Simulation summary

AFQMC on cohesion (against r2SCAN) gives Zn₂AlO₂N (#36) a ΔE_coh (AFQMC − DFT) of 0.00 eV atom⁻¹.
DFT (r2SCAN) gives Sc3Sn5 (Fddd) a wavelength at the reflectance minimum of 420 nm and a reflectivity at the dip of 52 %.
Meep, on r2SCAN predicts that DyPtSn (#189) has an image contrast of the mask's dense lines of 93.7 % and a reticle-induced offset in best focus between two pitches of 8.9 nm.
r2SCAN+rVV10 gives FeW₄(N₃)₂₃NBr (#1) a bulk modulus K of 11 GPa.
DFT (r2SCAN) predicts that Sr₂Ag₄InAl₃ (#115) has an interband ε_2 at 0.5 eV of 88, an interband ε_2 at 0.75 eV of 46, an interband ε_2 at 1 eV of 26, an interband ε_2 at 1.25 eV of 23, an interband ε_2 at 1.5 eV of 19 and an interband ε_2 at 2 eV of 12.
r2SCAN+rVV10 predicts that SrYAgTe3 (P21/m) has a bulk modulus K of 40 GPa.
r2SCAN+rVV10 gives K8Sb2Po (Immm) a ⟨q_Bader⟩(K) of 0.72 e, a ⟨q_Bader⟩(Sb) of -2.09 e and a ⟨q_Bader⟩(Po) of -1.56 e.
r2SCAN's bands fitted to HSE06's (with spin-orbit coupling) predicts that MoO₃ (molybdenum trioxide) (#148) (temperature: 900, bands: hse06, carriers: electrons, doping: 19) has a bandgap of the input band structure (HSE06 with SOC) of 3.35 eV.
DFT (r2SCAN) gives K2HI2O6Cl (Pca21) an absolute value of eQV_zz/h at the chlorine nucleus of 11.4 MHz and a highest Cl NQR frequency of 5.71 MHz.
DFT (r2SCAN) predicts that Ti₂S₃ (titanium(III) sulfide) (#148) has a G-modulus of 62.4 GPa, a Young's modulus of elasticity of 151 GPa, a Poisson's coefficient ν of 0.21, a crystal density of 3.60 g cm⁻³, a bulk modulus B of 85.1 GPa and a universal anisotropy index A^U of 0.10. Experiment gives Ti2S3 (phase not stated) a density of 3.584 g/cm³.
r2SCAN+U and HSE06 predicts that BaAgNiF₆ (#5) has a static dielectric constant of 9.
DFT (r2SCAN) gives ordered Ta₀.₈Nb₀.₂Ir (#123) (remark: metallic, and in good metals electrons carry most of the heat) a Pugh's ratio B/G of 2.55, a longitudinal sound velocity of 4.88 km s⁻¹, a transverse sound velocity of 2.47 km s⁻¹, a mean acoustic wave velocity of 2.77 km s⁻¹, a Debye temperature (Θ_D) of 329 K and a minimum phonon thermal conductivity of 0.87 W/(m·K).
DFT (r2SCAN) predicts that GaSbO₃ (#9) has a heat of formation of -1.7 eV atom⁻¹.
r2SCAN+rVV10 gives Ca3AlSb3 (Pnma) (at 300 K) a median group velocity of heat-carrying phonons along the direction of highest thermal conductivity of 1.6 km s⁻¹ and a median phonon lifetime (heat-carrying modes, κ_max direction) of 12 ps.
DD-RSH-CAM gives selenium replacing antimony (Se_Sb) in half-Heusler YPdSb (#216) (remark: further charges may be stable) an E(+1/0) - E_VBM of 0.25 eV and an E_CBM - E(+1/0) of 0.03 eV.
hybrid DFT (HSE06) gives Cs2B12Br12 (R-3) a calculated band-gap energy of 3.9 eV.
DFT (r2SCAN) gives Ge₁₆O (#5) (nonmagnetic calculation) a heat of formation of -0.1 eV atom⁻¹.
DFT (r2SCAN) predicts that HoPt (#63) has a V/N of 22 Å^3/atom.
r2SCAN0 gives SrCd₃O₄ (#65) a heat of formation of -1.6 eV atom⁻¹.
DFT (r2SCAN) predicts that La₂NiPdSb₂ (#187) has a product of resistivity and electron mean free path along the least favourable axis of 203 ×10⁻¹⁶ Ω m².
r2SCAN+rVV10 with HSE06 band edges gives Fmmm Rb2P3(011) on P-3m1 SrMg2As2(10-11) a ΔE_v (Rb₂P₃ relative to SrMg₂As₂) of 0.38 eV and a ΔE_c (Rb₂P₃ relative to SrMg₂As₂) of -0.12 eV.
GW (G0W0@r2SCAN) gives CdHg₃Zn₂Te₆ (#6) a calculated largest gap near E_F of 0.596 eV and a calculated electronic gap between occupied and empty levels of 0.596 eV.
the study of a defect (r2SCAN, against HSE06's band edges) predicts that the silver interstitial (Agᵢ) in Hf₂GeSiO₈ (#12) has a defect formation energy E_f (E_F at midgap, most favorable chemical potentials) of 4.87 eV and an Ag_i formation energy (E_F at midgap, elemental Ag reference) of 4.87 eV.
DFT (r2SCAN) predicts that Tc₂Si (#62) has a heat of formation of -0.2 eV atom⁻¹.